Computed values

C2/c YNbO$_{4}$(22$\bar{1}$)/P$\bar{3}$m1 ZrSe$_{2}$(0001) interface by r²SCAN+rVV10 with HSE06 band edges => valence band step from the substrate to the film -2.64 eV, conduction band step from the substrate to the film 1.70 eV
F$\bar{4}$3m AlAs(100)/P$\bar{4}$m2 Ga$_{2}$AsP(001) [zincblende (100)] interface, lattice match 4 by HSE06 (remark: not checked against measurements) => valence band step from the substrate to the film -0.32 eV, conduction band step from the substrate to the film -0.11 eV
P6$_{3}$/mmc BN(0001)/P2$_{1}$/c As$_{2}$Se$_{3}$(010) interface by r²SCAN+rVV10 with HSE06 band edges => valence band step from the substrate to the film -0.98 eV, conduction band step from the substrate to the film 2.57 eV
I41/a SrWO4(001) on Pca21 Bi2MoO6(100) by r²SCAN+rVV10 with HSE06 band edges => valence band step from the substrate to the film -0.710 eV, conduction band step from the substrate to the film 2.19 eV
Fm$\bar{3}$m NaCl(100)/Cmc2$_{1}$ Rb$_{2}$S$_{3}$(010) interface by r²SCAN+rVV10 with HSE06 band edges => valence band step from the substrate to the film -3.34 eV, conduction band step from the substrate to the film 0.947 eV
F$\bar{4}$3m GaSb(111)A/Immm CsO(010) interface by r²SCAN+rVV10 with HSE06 band edges => valence band step from the substrate to the film 1.56 eV, conduction band step from the substrate to the film -1.05 eV
F$\bar{4}$3m GaP(110)/Fd$\bar{3}$m Si(110) interface by r²SCAN+rVV10 with HSE06 band edges => valence band step from the substrate to the film -0.39 eV [measured: the interface of Si with GaP: valence band offset = 0.8 eV (Si's edge is the higher, no intralayer)]
I$\bar{4}$2d MgGeAs$_{2}$(001)/C2/c Ba$_{2}$ZnO$_{3}$(001) interface, lattice match 2 by r²SCAN+rVV10 with HSE06 band edges => valence band step from the substrate to the film 2.20 eV, conduction band step from the substrate to the film -0.751 eV